AlZn2CsTe4 (space group P2/c) was studied in HSEsol, where its unit cell volume equals 607.4 Å³ and its number of atoms in the cell equals 16.
Within r2SCAN, LiNbO3-type ScFeO3 (space group R3c) is found to have a unit cell volume (hexagonal axes, 30 atoms) of 324.6 Å³.